Q: What does r2SCAN+rVV10 give for SbO(AsO4) (P212121)?
A: The volume of the conventional unit cell (28 atoms) is 392.0 Å³.